Simulation summary

- NdZn5 (P6/mmm): r2SCAN superconducting gap with the 4f electrons treated as nonmagnetic 0.13 meV, spread in the superconducting gap Δ (no 4f moments) 75 %, λL (no 4f moments) 53 nm, coherence length in the absence of 4f local moments 690 nm, phonon-enhanced Sommerfeld coefficient 6.8 mJ/(K² mol of formula units), D(EF) including both spins 0.32 per eV per atom